hexagonal Na$_3$Li$_4$Be$_3$Cl$_{13}$ [P6$_3$]
functional: GGA-PBEsol
unit cell volume: 991.3 Å³
number of formula units Z: 2

cubic La$_4$Co$_{12}$Ge [Im$\bar{3}$m]
functional: GGA-PBE
unit cell volume (Z = 2): 558.6 Å³
volume per atom: 16.43 Å³

monoclinic BaNd$_2$Ti$_3$O$_{10}$ [P2$_1$/m]
functional: HSE06+D3
remark: it relaxed far from the starting structure
unit cell volume (64 atoms): 812.2 Å³
volume per atom: 12.69 Å³

MoIr3Si5 [P3m1]
functional: GGA-PBEsol
unit cell volume (9 atoms): 140.6 Å³

rhombohedral HfOS [R3m]
functional: GGA-PBE
unit cell volume (hexagonal axes, Z = 3): 192.1 Å³

HoMnO3 [P63cm]
functional: revTPSS
unit cell volume: 366.6 Å³
number of atoms in the cell: 30

Ni5Pt2Ge [Immm]
functional: r2SCAN meta-GGA
unit cell volume (Z = 2): 197.0 Å³
volume per atom: 12.31 Å³

Li2CrCl4 [C2/m]
functional: HSE06 hybrid DFT
unit cell volume: 281.6 Å³
number of formula units Z: 2
volume per atom: 20.11 Å³

Cu3N [Pm-3m]
functional: PET-OMAD-S (machine-learned potential)
unit cell volume: 53.53 Å³
number of formula units Z: 1

Ac4N2Se3 [C2/m]
functional: GGA-PBEsol
unit cell volume (Z = 2): 492.7 Å³
volume per atom: 27.37 Å³

hexagonal SrCaNCl [P6$_3$mc]
functional: r2SCAN+D4
unit cell volume (8 atoms): 166.1 Å³

monoclinic MgGaAs [C2]
functional: r2SCAN+rVV10
unit cell volume (12 atoms): 266.0 Å³